trigonal KThPt2Sb2 (P-3m1, No. 164)
functional: r²SCAN
unit-cell volume (Z = 1): 167.6 Å³